DFT results

When U2Ta3Ge4 in Pnma is calculated with r2SCAN, the average QTAIM atomic volume of U is 21.0 Å3, the average QTAIM atomic volume of Ta is 16.6 Å3 and the average QTAIM atomic volume of Ge is 19.6 Å3.
We ran r²SCAN+SOC on Cu1 Si2 in P4/mmm and found that its density of states within about 0.2 eV of the Fermi energy is 0.297 states/eV per atom.